PBEsol gives orthorhombic NbTaN$_{2}$ [Cmc2$_{1}$, orthorhombic] a lowest ω$_{opt}$(Γ) (< 0 if imaginary) of 187.2 1/cm, an average linear CTE at 300 K of 4.142 10⁻⁶/K, a Grüneisen coefficient at a temperature of 300 K of 1.523, a C$_{p}$(300 K) of 73.64 J/(mol K) and an entropy at 298.15 K of 61.92 J/(mol K).
PET-OMAD-S (machine-learned potential) gives tetragonal Nb$_{2}$Si [I4/mcm, tetragonal] a lowest ω$_{opt}$(Γ) (< 0 if imaginary) of 67.10 1/cm, an average linear CTE at 300 K of 8.354 10⁻⁶/K, a Grüneisen coefficient at a temperature of 300 K of 1.593, a C$_{p}$(300 K) of 69.18 J/(mol K) and an entropy at 298.15 K of 90.12 J/(mol K).
PET-OMAD-S (machine-learned potential) predicts that cubic SnInAu [F-43m, cubic] has a lowest ω$_{opt}$(Γ) (< 0 if imaginary) of 111.0 1/cm, an average linear CTE at 300 K of 22.61 10⁻⁶/K, a Grüneisen coefficient at a temperature of 300 K of 2.693, a C$_{p}$(300 K) of 77.52 J/(mol K) and an entropy at 298.15 K of 148.89 J/(mol K).
PBEsol gives orthorhombic CuAgO$_{2}$ [Pmmm, orthorhombic] a lowest ω$_{opt}$(Γ) (< 0 if imaginary) of 112.2 1/cm, an average linear CTE at 300 K of 4.941 10⁻⁶/K, a Grüneisen coefficient at a temperature of 300 K of 0.662, a C$_{p}$(300 K) of 84.92 J/(mol K) and an entropy at 298.15 K of 101.24 J/(mol K).
r2SCAN predicts that orthorhombic PtNb [Pmma, orthorhombic] has a lowest ω$_{opt}$(Γ) (< 0 if imaginary) of 84.35 1/cm, an average linear CTE at 300 K of 8.061 10⁻⁶/K, a Grüneisen coefficient at a temperature of 300 K of 2.394, a C$_{p}$(300 K) of 49.66 J/(mol K) and an entropy at 298.15 K of 71.96 J/(mol K).
PET-OMAD-S (machine-learned potential) gives tetragonal Al$_{4}$P$_{2}$AsSb [I-4, tetragonal] a lowest ω$_{opt}$(Γ) (< 0 if imaginary) of 90.14 1/cm, an average linear CTE at 300 K of 3.377 10⁻⁶/K, a Grüneisen coefficient at a temperature of 300 K of 0.449, a C$_{p}$(300 K) of 173.36 J/(mol K) and an entropy at 298.15 K of 208.16 J/(mol K).
PBEsol predicts that In5P2As3 [I-4m2] has a lowest ω$_{opt}$(Γ) (< 0 if imaginary) of 36.90 1/cm, an average linear CTE at 300 K of 3.995 10⁻⁶/K, a Grüneisen coefficient at a temperature of 300 K of 0.499, a C$_{p}$(300 K) of 233.9 J/(mol K) and an entropy at 298.15 K of 371.8 J/(mol K).
r2SCAN gives CdB2GeO6 [R-3] a lowest ω$_{opt}$(Γ) (< 0 if imaginary) of 144.7 1/cm, an average linear CTE at 300 K of 5.832 10⁻⁶/K, a Grüneisen coefficient at a temperature of 300 K of 1.045, a C$_{p}$(300 K) of 154.4 J/(mol K) and an entropy at 298.15 K of 140.0 J/(mol K).
PET-OMAD-S (machine-learned potential) predicts that orthorhombic CaMgO$_{2}$ [Pmmn, orthorhombic] has a lowest ω$_{opt}$(Γ) (< 0 if imaginary) of 136.2 1/cm, an average linear CTE at 300 K of 13.64 10⁻⁶/K, a Grüneisen coefficient at a temperature of 300 K of 1.783, a C$_{p}$(300 K) of 82.60 J/(mol K) and an entropy at 298.15 K of 72.64 J/(mol K).
PBEsol predicts that cubic In$_{2}$RhPd [Fm-3m, cubic] has a lowest ω$_{opt}$(Γ) (< 0 if imaginary) of 106.1 1/cm, an average linear CTE at 300 K of 14.57 10⁻⁶/K, a Grüneisen coefficient at a temperature of 300 K of 2.792, a C$_{p}$(300 K) of 101.84 J/(mol K) and an entropy at 298.15 K of 166.84 J/(mol K).
PBEsol predicts that monoclinic AlGaP$_{2}$ [P2/m, monoclinic] has a lowest ω$_{opt}$(Γ) (< 0 if imaginary) of 70.26 1/cm, an average linear CTE at 300 K of 4.621 10⁻⁶/K, a Grüneisen coefficient at a temperature of 300 K of 0.627, a C$_{p}$(300 K) of 85.52 J/(mol K) and an entropy at 298.15 K of 96.56 J/(mol K).
PET-OMAD-S (machine-learned potential) gives W2FeB2 [Immm] a lowest ω$_{opt}$(Γ) (< 0 if imaginary) of 172.3 1/cm, an average linear CTE at 300 K of 5.930 10⁻⁶/K, a Grüneisen coefficient at a temperature of 300 K of 1.786, a C$_{p}$(300 K) of 99.05 J/(mol K) and an entropy at 298.15 K of 103.30 J/(mol K).